Calculated properties

According to r²SCAN, a (0 0 1) slab of AuMn2 (space group #139) (top layer Mn, then Au) has an outward displacement of the outermost Mn atoms relative to the slab centre of -0.08 Å.
At the HSE06 level, a zinc-on-tin substitution (ZnSn) in rutile tin dioxide shows a luminescence band width at 300 K for capture of an electron by the defect with charge -1 of 0.51 eV.
According to r²SCAN, PtAsS (space group #29) has a ΔEf of -0.4 eV/atom.
According to r²SCAN+rVV10, SnAg2BaSe4 (space group #40) has a bulk modulus of 40 GPa.
At the r²SCAN+rVV10 level, Tl3Ta2O6 (space group P63/mcm) shows an average volume per atom of 17 A^3/atom.
According to PET-OMat-S (machine-learned potential), ZnCuIrZr (space group #119) has a C11 of 143.9 GPa, a C12 of 151.4 GPa, a C13 of 154.1 GPa, a C33 of 193.5 GPa and a C44 of 62.90 GPa.
According to r²SCAN, Au4BaSi (space group #63) has an EFG Vzz (Si) of -1.25 ×10²¹ V/m².
According to r²SCAN+U, FrCr(SeO4)2 (space group R-3) has an onset of opposite-spin states below the top of the valence band of 0.96 eV and an energy of the other spin channel's band edge above the conduction band minimum of 0.29 eV.
According to r²SCAN, NiRh5 (space group #123) (+2% uniaxial strain parallel to [001]) has a minimum optical phonon frequency ω_min at the Γ point (imaginary modes negative) of 92.93 cm^-1.
At the r²SCAN+rVV10 level, SrPoO3·H2O (space group #14) shows an average volume of strontium atoms by Bader partitioning of 17.1 Å3, an average volume of polonium atoms by Bader partitioning of 20.9 Å3, an average volume of oxygen atoms by Bader partitioning of 16.7 Å3 and an average volume of hydrogen atoms by Bader partitioning of 1.4 Å3.
According to r²SCAN, Sc3ZnGa2 (space group P-3m1) has a CIE 1976 lightness of 80, a CIELAB a* of 1, a yellowness (b*) of 3 and a CIE 1976 a,b chroma of 3.
At the r²SCAN+rVV10 level, monoclinic lanthanum disulfide shows a calculated direct band gap of 1.32 eV.